Calculated properties

Hf2(CN2)N2 (P-3m1) by r²SCAN (remark: without LO-TO splitting) -> highest zone-center phonon frequency 2112 cm-1
tetragonal Rh₂SrSb₂ (#139) by r2SCAN+rVV10 (remark: the magnetic order is undecided) -> largest atomic moment 0.39 μB, magnetisation 0.10 T, size of the spin polarisation at Fermi level 1 %, lead of parallel spins over the best other order 1.1 meV per magnetic atom
InN (F-43m) by PET-OMAD-S (machine-learned potential) -> Poisson's ratio (Hill average) 0.325, longitudinal speed of sound in a polycrystal 5.382 km/s, transverse speed of sound in a polycrystal 2.739 km/s, elastic Debye temperature 366.2 K; vs measured: InN (P63mc): Debye temperature 660 K (calorimetric, fit over narrow temperature range, heat capacity Debye fit)
tetragonal HfTi₂CN₂ (#139) by PET-OMat-S (machine-learned potential) -> bulk modulus 253 GPa
SiC: 4H-SiC with 2 N and 1 H added, and 3 C removed, in charge state +1, structure c08d5a by PBEsol -> energy from the start -1.99 eV
orthorhombic FeLi₂N₂ (#72) by r²SCAN -> density 3.21 g/cm³, energy above competing phases 38 meV/atom, cohesive energy 3.91 eV/atom, states at Fermi level 0.05 per eV per atom
tetragonal W₅Ta₄Na₂H₁₁ (#119) by r²SCAN -> density 12.19 g/cm³, cohesive energy 4.67 eV/atom, states at Fermi level 0.17 per eV per atom
trigonal ZnMgSSe (#156), at 1.5 GPa by LDA -> hole mass (harmonic mean over directions) 0.493 m_e